Computed values

compound, space group, system, method, energy of occupied surface states above the valence band maximum [eV], half the trace of the surface stress tensor (tensile positive) [N/m]
Ba2LaAlTe5 (010) surface, Cmc21, "top layer LaTe, then Te", r2SCAN+rVV10, 0.30, 0.4